First-principles data

1. Pd$_2$CoNiGe$_2$ in P$\bar{4}$m2: r2SCAN+rVV10 DOS within ~0.4 eV of E$_F$ 0.462 states/eV per atom
2. Ti$_5$PtZn$_2$ in C2/m, point defect In$_{\mathrm{Zn}}$, 1-in-8 replacement: DFT (r2SCAN) DOS within ~0.4 eV of E$_F$ 1.090 states/eV per atom
3. HfZr2TiC2N2 in C2/m: DFT (r2SCAN) DOS within ~0.4 eV of E$_F$ 0.301 states/eV per atom, ΔH$_{mix}$ relative to HfTi$_3$C$_2$N$_2$ (R$\bar{3}$m) and HfZr$_3$C$_2$N$_2$ (R$\bar{3}$m) 35.67 meV/atom
4. Y$_4$ScS$_5$ in I4/mmm, neutral point defect v$_{\mathrm{S}}$ (next to 6 Y), cell size N$_{atoms}$ = 50: BEEF-vdW DOS within ~0.4 eV of E$_F$ 0.505 states/eV per atom